Computed values

We ran DFT-LDA on carbon dioxide phase III (remark: doubtful: it includes the strain energy of another functional's geometry) and found that its energy relative to the Pa-3 structure is 8.44 meV/atom.